Calculated properties

According to r2SCAN, alarsite (AlAsO4) has an RMS displacement per Cartesian direction of O atoms at 0 K of 6.3 pm, an RMS displacement per Cartesian direction of O atoms at room temperature of 11.6 pm, an RMS displacement per Cartesian direction of Al atoms at 0 K of 4.6 pm, an RMS displacement per Cartesian direction of Al atoms at room temperature of 8.6 pm, an RMS displacement per Cartesian direction of As atoms at 0 K of 3.8 pm and an RMS displacement per Cartesian direction of As atoms at room temperature of 8.4 pm.
According to r2SCAN, In2S3 [R-3c] has an RMS displacement per Cartesian direction of S atoms at 0 K of 5.1 pm, an RMS displacement per Cartesian direction of S atoms at room temperature of 9.4 pm, an RMS displacement per Cartesian direction of In atoms at 0 K of 4.1 pm and an RMS displacement per Cartesian direction of In atoms at room temperature of 10.1 pm.
At the r2SCAN level, Ag2CdSnS4 [Pmn21] shows an RMS displacement per Cartesian direction of Sn atoms at 0 K of 4.1 pm and an RMS displacement per Cartesian direction of Sn atoms at room temperature of 11.7 pm.
At the r2SCAN level, Ga7BN8 [Cm, no. 8] shows an RMS displacement per Cartesian direction of B atoms at 0 K of 5.4 pm, an RMS displacement per Cartesian direction of B atoms at room temperature of 6.4 pm, an RMS displacement per Cartesian direction of N atoms at 0 K of 4.8 pm, an RMS displacement per Cartesian direction of N atoms at room temperature of 6.0 pm, an RMS displacement per Cartesian direction of Ga atoms at 0 K of 3.4 pm and an RMS displacement per Cartesian direction of Ga atoms at room temperature of 5.6 pm.
According to r2SCAN, CuBSeS [Cc, no. 9] has an RMS displacement per Cartesian direction of B atoms at 0 K of 5.8 pm, an RMS displacement per Cartesian direction of B atoms at room temperature of 7.8 pm, an RMS displacement per Cartesian direction of S atoms at 0 K of 4.5 pm, an RMS displacement per Cartesian direction of S atoms at room temperature of 7.1 pm, an RMS displacement per Cartesian direction of Cu atoms at 0 K of 4.8 pm and an RMS displacement per Cartesian direction of Cu atoms at room temperature of 9.9 pm.